Within HSE06 + SOC, positive charge carriers (holes) in K<sub>2</sub>Pb<sub>2</sub>O<sub>3</sub> (I2<sub>1</sub>3, No. 199) is found to have a S (300 K, doping 1e+18 cm⁻³) of 339 μV/K, a S (300 K, doping 1e+19 cm⁻³) of 157 μV/K and a S (300 K, doping 1e+20 cm⁻³) of 46 μV/K.

A Si dopant on an Al site in MgAl<sub>2</sub>S<sub>4</sub> (Pnma, No. 62) (Wyckoff 4c, x = 0.41, y = 0.25, z = 0.91, in the chemical potential limit that most favors the defect) was studied in r²SCAN with HSE06 band edges (remark: further charges may be stable), where its E<sub>f</sub>(q = +1, E<sub>F</sub> = E<sub>VBM</sub>) equals -1.90 eV and its E<sub>f</sub>(q = -1, E<sub>F</sub> = E<sub>VBM</sub>) equals 4.57 eV.

Cs<sub>4</sub>Mg<sub>2</sub>SnSi (Amm2, No. 38) was studied in vdW-DF, where its formation energy per atom equals -0.26 eV atom⁻¹.

Ba<sub>4</sub>BiTeSBr (I-4m2, No. 119) was studied in r²SCAN+SOC, where its formation energy per atom equals -1.98 eV atom⁻¹.

The (101) face of PdPt<sub>3</sub> (I4/mmm, No. 139) was studied in r²SCAN, where its surface energy γ equals 1.96 J/m².

Within r²SCAN, rhombohedral alite (Ca<sub>3</sub>SiO<sub>5</sub>) is found to have a peak electromechanical coupling k² of the shear thickness mode of 3.7 %, a maximum clamped-film piezoelectric constant e<sub>31</sub>,f of 0.55 C/m2 and a largest piezoelectric energy harvesting (PEH) figure of merit of 3.1 GPa.

Ti2NiOsSb2 (I-42d) was studied in r²SCAN, where its ΔE<sub>hull</sub> equals 0.0 meV atom⁻¹, its cohesive energy equals 5.15 eV atom⁻¹, its mass density equals 8.88 g/cm3 and its DFT+SOC formation energy equals -0.604 eV atom⁻¹.

Within r²SCAN+rVV10, Bi<sub>2</sub>SbTe<sub>3</sub> (P-3m1, No. 164) is found to have a density of states at the Fermi energy including spin-orbit interaction of 0.05 per eV per atom.